Calculated properties

r²SCAN+rVV10 predicts that Bi2Ga2S3Te3 [R3m] has a formation energy of -0.33 eV per atom.
r2SCAN meta-GGA predicts that ZnHfO3 [R3c] (+1.5% uniaxial strain along [1-100], other dimensions held) has a lowest optical phonon at the zone centre (negative if imaginary) of 69.24 cm⁻¹, a mean electronic relative permittivity of 4.398 and a long-wavelength refractive index (mean over directions) of 2.097.